DFT results

Within PET-MAD-S 1.6 (machine-learned potential), HgBi₂ (P-3m1) is found to have a unit-cell volume (3 atoms) of 100.2 Å³. NaPbBi (P-6m2) was studied in DFT-LDA, where its unit cell volume (Z = 1) equals 86.94 Å³.